Within rev-vdW-DF2, RbNa2BN2 [I4/mmm] is found to have a unit cell volume of 189.5 Å³ and a number of atoms in the cell of 12. Within r²SCAN+rVV10, NiMn2VO6 [R3] is found to have a unit cell volume (hexagonal axes) of 290.4 Å³, a number of formula units Z of 3 and a volume per atom of 9.680 Å³. Within DFT (r2SCAN), Ru5WSc2B2 [P4/mbm] is found to have a unit cell volume (20 atoms) of 267.4 Å³. Within r²SCAN+rVV10, Te2BrCl [C2/m] is found to have a unit cell volume of 505.1 Å³ and a number of formula units Z of 4.